First-principles data

Within r2SCAN, chalcopyrite AgInS2 (space group I-42d) is found to have an electronic contribution to the dielectric constant from r2SCAN of 6.64.
Na2TiCl6 (space group R-3) was studied in r2SCAN+rVV10, where its ΔHf equals -2.00 eV atom⁻¹.
Within r2SCAN, C10 Mn1 Ti15 (space group R3m, #160) is found to have a bulk modulus B of 173 GPa.
A slab cut parallel to the (100) plane of Co2 Ni5 Pd2 (film thickness ~10 Å, plane indexed on the ordered lattice, Fe replacing the outermost Co atoms) was studied in PBEsol, where its DOS within ~0.2 eV of EF equals 1.097 states/eV per atom, its spin polarisation near the Fermi level equals -69.43 % and its maximum site-projected spin moment equals 3.181 μ_B.
K2C3O3N3H (space group Cmcm) was studied in r2SCAN, where its bulk modulus B equals 34 GPa.
The (11-20) surface of Sr2PbV2O8 (space group R3m) was studied in r2SCAN+U, where its E_vac − E_VBM equals 6.57 eV.
Within r2SCAN+rVV10, a-Hf0.65Nb0.35O2.17 (remark: a learned potential made the glass; this method failed its lab check; its conductivities tend to be low) is found to have a thermal conductivity at 300 K from Allen-Feldman theory of 0.839 W/(m K) and a coefficient of thermal diffusivity at 300 K of 0.338 mm²/s.
F4 Ga1 Na1 (space group Pbcn, #60) was studied in r2SCAN, where its electronic band gap at the r2SCAN level without SOC equals 6.38 eV.
CrTi3Te6 (space group R-3) was studied in r2SCAN, where its log-log slope of magnetic moment versus volume equals 0.29 and its bulk modulus B equals 42.9 GPa.
Within HSE06, Bi2AsP (space group R3m) is found to have a computed energy gap including spin-orbit interaction of 0.00 eV.
Within r2SCAN+rVV10, Fm-3m ThN(100) on Fm-3m NiO(100) is found to have a minimum interfacial distance of 2.38 Å and an interface dipole potential step ΔV of -1.63 eV.
S on the N site (SN) in Mn1 N3 Sr3 (space group P63/m, #176) (1 of 12 replaced) was studied in MACE-MPA-0 (machine-learned potential), where its ΔE_sub equals -0.65 eV.
A random substitutional alloy of TiTeS (space group P-3m1, #164) was studied in r2SCAN+rVV10, where its heat of mixing equals 13.7 meV/atom, its interaction parameter Ω equals 0.082 eV per shared site, its ρ equals 4.78 g/cm3 and its departure of the cell volume from Vegard's law (positive if larger) equals 4.2 %.
Within r2SCAN, As4 Hf1 Ni3 Pd1 Zr2 (space group Pm, #6) is found to have a stiffness coefficient c11 of 198 GPa, a stiffness coefficient c12 of 96.6 GPa, a stiffness coefficient c13 of 94.8 GPa, a stiffness coefficient c22 of 225 GPa, a stiffness coefficient c23 of 111 GPa and a stiffness coefficient c33 of 251 GPa.
Within r2SCAN, Ba1 Ca1 Mg1 O8 Si2 Sr1 (space group P3m1, #156) is found to have a hull distance of 14 meV/atom, a cohesive energy per atom of 6.09 eV atom⁻¹ and a ρ of 4.40 g/cm3.
The Ba–V antisite pair in Ba2 O7 V2 (space group P-1, #2) (charge: 0) was studied in r2SCAN (remark: ends as another defect, in which an exchanged atom lies far from the site that it was given), where its total energy change on exchanging the positions of two nearby atoms equals 4.62 eV.
Mg2Pt3Al9 (space group Cmcm) was studied in r2SCAN, where its density of states at the Fermi level with spin-orbit coupling equals 0.17 per eV per atom and its cohesive energy including spin-orbit coupling equals 4.29 eV atom⁻¹.
Gd1 Ru4 Sn6 (space group I-42m, #121) was studied in r2SCAN, where its Ru quadrupolar coupling magnitude equals 59.9 MHz and its position of the highest-frequency peak in the ruthenium NQR spectrum equals 17.9 MHz.
Within r2SCAN+rVV10 with HSE06 band edges, a rhombohedral RbLaO2(0001)/cubic cesium tellurium bromide (111) heterostructure is found to have a valence band discontinuity ΔEv (positive if higher in RbLaO2) of 1.65 eV and a conduction band discontinuity ΔEc (positive if higher in RbLaO2) of 3.96 eV.
B4 Co3 Fe1 (space group Pm, #6) was studied in r2SCAN+DMFT at 600 K with a fixed double counting, paramagnetic, where its computed paramagnetic-phase band gap from dynamical mean-field theory equals 0.0 eV, its instantaneous local moment from dynamical mean-field theory equals 1.772 μ_B and its long-lived local magnetic moment (DMFT) equals 0.57 μ_B.
Within MACE-MPA-0 (machine-learned potential), Ag1 Ti2 (space group I4/mmm, #139) is found to have a lowest zone-center optical phonon frequency (negative if imaginary) of 112.9 1/cm.
Within r2SCAN, C2 Cr5 (space group C2/c, #15) is found to have an orbital-resolved DOS at EF for Cr 3d (eV⁻¹ per Cr atom) of 0.82 and an orbital-resolved DOS at EF for C 2p (eV⁻¹ per C atom) of 0.077.
A neutral C-site vacancy (VC) (site 5 of 7) in C7 Ge1 Si7 Sn1 (space group Cm, #8) (48-atom supercell) was studied in r2SCAN, where its DOS within ~0.4 eV of EF equals 0.021 states/eV per atom.
Within r2SCAN+U, Cu2 F5 Ni1 (space group Cmcm, #63) is found to have a Ni–F nearest-neighbor distance of 1.94 Å and a Cu–F nearest-neighbor distance of 2.00 Å.